Ba2MnRhO6 (space group Fm-3m) | r2SCAN+U | energy above hull 109 meV/atom | states at Fermi level 0.43 per eV per atom | unenhanced Sommerfeld coefficient 10.2 mJ/(mol K²) | density 6.89 g/cm³